First-principles data

AMSET without the carriers' screening of phonons (r2SCAN's bands fitted to HSE06's, with spin-orbit coupling) run on CBTSe (Ama2) finished: AMSET-calculated hole mobility μh at 300 K = 30 cm² V⁻¹ s⁻¹, AMSET power factor S²σ at optimal hole doping at 300 K = 7.3 μW/(cm K²), thermoelectric power from AMSET for 10¹⁹ holes/cm³ at 300 K = 332 uV/K, peak p-type ZT at 300 K with an assumed lattice thermal conductivity = 0.20, μh (AMSET, 300 K, second-best axis) = 25 cm² V⁻¹ s⁻¹, inverse hole lifetime due to polar phonons in the impurity-free crystal at 300 K = 65.2 per ps